crystal  symmetry  case  functional  remark  density of states N(E) averaged over approximately EF ± 0.2 eV [states/eV per atom]
Li3Au4Zn  P4/mmm  -  PBEsol+D3(BJ)  -  0.265
GdTe2  P4/nmm  +2% [001] uniaxial strain, lateral dimensions fixed  mBEEF  doubtful  0.219